Computed values

1. tetragonal Ca4Ag2N (I41/amd): DFT-r2SCAN average Bader charge of Ca 1.31 e, average Bader charge of Ag -1.59 e, average Bader charge of N -2.07 e
2. orthorhombic scandium orthoniobate (Cmmm): DFT-r2SCAN electron band mass 1.00 m_0
3. triclinic NiO2F2 (P-1), uniaxial strain ∥ [010]: +1.2%: rVV10 lowest optical phonon frequency at Γ (imaginary shown as negative) 145.9 1/cm
4. AgTaS3 (Cmcm), W on Ta's site: r2SCAN with HSE06 band edges (0/+) thermodynamic transition level above the valence band edge 0.33 eV, (0/+) thermodynamic transition level below the conduction band edge 0.06 eV
5. tetragonal LaIr2SnP (P4/nmm): DFT-r2SCAN L* 75, a* (CIELAB colour) -4, yellowness (b*) 5, C*ab 7
6. 3R-moly disulfide (R3m), P_{S} center, crystallographic site 3a located at 0, 0, 0.42: r2SCAN+rVV10 with HSE06 band edges (-/0) thermodynamic transition level above the valence band edge 0.08 eV, (-/0) thermodynamic transition level below the conduction band edge 1.34 eV
7. monoclinic Zr6NbN8 (Cm): r2SCAN with the coupling to phonons electronic specific heat coefficient γ calculated with r2SCAN 12.99 mJ/(mol K²)
8. tetragonal Cu2HgO4 (I41/a): Boltzmann equation in r2SCAN+U wave-like tunneling fraction of the lattice thermal conductivity at 300 K from the Boltzmann transport equation with r2SCAN+U 6.70 %, lattice thermal conductivity anisotropy κ_max/κ_min at 300 K (r2SCAN+U, BTE) 1.38, smallest principal value of the lattice thermal conductivity tensor at 300 K from the Boltzmann transport equation with r²SCAN+U 4.79 W/mK, average frequency-normalised phonon broadening at 300 K at the r2SCAN+U level 1.8 %, average κ_lat (r2SCAN+U, 300 K) 5.40 W/mK